r²SCAN run on LiN (Immm) finished: unit cell volume = 72.16 Å³, number of formula units Z = 4
GGA-PBEsol run on NiPd3Ge4 (Pm) finished: unit cell volume (Z = 1) = 121.4 Å³
GGA-PBEsol run on Zn₅MgS₃Te₃ (P3m1) finished: unit cell volume (Z = 1) = 288.4 Å³, volume per atom = 24.03 Å³
r²SCAN+rVV10 run on FePb3SeTe3 (R3m) (remark: not the ground state) finished: unit cell volume (hexagonal axes) = 709.0 Å³, number of atoms in the cell = 24, volume per atom = 29.54 Å³
r²SCAN run on Ni₃CuSr₂P₄ (P4̄m2) finished: unit cell volume = 157.3 Å³, number of atoms in the cell = 10
r²SCAN run on Ag₃ClI₂ (Imm2) finished: unit cell volume (12 atoms) = 387.1 Å³
r²SCAN+rVV10 run on As₂TeSeI₂ (Pm) finished: unit cell volume (6 atoms) = 189.5 Å³
GGA-PBE run on Ga₃Fe₁₄Sm₂C₂ (C2/m) finished: unit cell volume (Z = 2) = 544.3 Å³
r²SCAN+U run on NpPaCr₂O₈ (C2) finished: unit cell volume (24 atoms) = 283.0 Å³
GGA-PBE run on low cristobalite (SiO₂) finished: unit cell volume = 181.0 Å³, number of atoms in the cell = 12, volume per atom = 15.08 Å³
GGA-PBEsol run on Al₄PtIr₃ (P2/m) finished: unit cell volume (Z = 1) = 111.3 Å³
r²SCAN run on BaMnGa3 (Pm-3m) finished: unit cell volume = 112.0 Å³, number of formula units Z = 1
HSE06 run on PbHg3Se2Te2 (Cm) finished: unit cell volume = 528.1 Å³, number of atoms in the cell = 16
r²SCAN run on LaSnSbO6 (P312) finished: unit cell volume (9 atoms) = 128.7 Å³
SOGGA run on rock-salt TlBr (Fm3̄m) finished: unit cell volume = 278.7 Å³, number of formula units Z = 4, volume per atom = 34.83 Å³
HSE06 run on ZnHgSSe (Cm) finished: unit cell volume = 391.5 Å³, number of formula units Z = 4